hexagonal Nb-Fe-Ru compound Nb$_2$Fe$_3$Ru (#194), 99Ru Mössbauer resonance; DFT (r2SCAN); Ru isomer shift δ (vs. Ru metal): 0.23 mm/s; Ru Mössbauer quadrupole coupling constant e²qQ: 0.03 mm/s; ruthenium electric field gradient (V$_{zz}$): 0.40 ×10²¹ V/m²; (V$_{xx}$ − V$_{yy}$)/V$_{zz}$ at the Ru site: 0.00